First-principles data

When trigonal Mo$_4$Si$_2$CN (space group No. 164) is calculated with PET-OMat-S (machine-learned potential), the cell volume is 100.6 Å³ and the number of atoms in the cell is 8.
We ran MACE-MPA-0 (machine-learned potential) on Ti2Co6B (space group Fm-3m) and found that its cell volume is 398.0 Å³ and its number of atoms in the cell is 36.
When monoclinic Hf$_2$CuPdAl$_2$ (space group No. 12) is calculated with r²SCAN, the cell volume (12 atoms) is 195.0 Å³ and the volume per atom is 16.25 Å³.
We ran SevenNet-0 (machine-learned potential) on In2O3 (space group P-3m1) and found that its cell volume (Z = 1) is 65.83 Å³ and its volume per atom is 13.17 Å³.
We ran LDA on rhombohedral Cs$_2$LiLuCl$_6$ (space group No. 166) and found that its cell volume (hexagonal axes, Z = 6) is 1550 Å³.
When monoclinic ordered TlBr$_{0.8}$I$_{0.2}$ (space group No. 12) is calculated with r²SCAN, the cell volume (20 atoms) is 768.9 Å³.
We ran r²SCAN on tetragonal Mn$_2$P (space group No. 140) and found that its cell volume is 126.9 Å³ and its number of atoms in the cell is 12.
We ran r²SCAN on Re3Ru (space group Imm2) and found that its cell volume is 115.2 Å³ and its number of formula units Z is 2.
When triclinic RuPb$_4$P$_4$ (space group No. 1) is calculated with BLYP, the cell volume is 261.3 Å³, the number of formula units Z is 1 and the volume per atom is 29.03 Å³.
When orthorhombic K$_6$Na$_3$Al$_3$H$_4$F$_{14}$ (space group No. 71) is calculated with r²SCAN, the cell volume (Z = 2) is 790.8 Å³.
We ran rSCAN on zincblende InP and found that its cell volume is 205.0 Å³, its number of atoms in the cell is 8 and its volume per atom is 25.62 Å³.
We ran GGA-PBEsol on orthorhombic VOCl (space group No. 59) and found that its cell volume is 96.66 Å³ and its number of formula units Z is 2.